First-principles data

Compound, Space group, Functional, "α_V/3 (300 K, r2SCAN+U) [10⁻⁶/K]", "Average linear CTE (300–1000 K, r2SCAN+U) [10⁻⁶/K]", "Grüneisen γ (r²SCAN+U, 300 K)"
rhombohedral NiMgO2, #166, "r2SCAN+U, quasi-harmonic to first order", 10.0, 11.9, 1.57